## AcCrO4Sr [I4mm]
r2SCAN meta-GGA results
magnetic moment: 0.00 μB/formula unit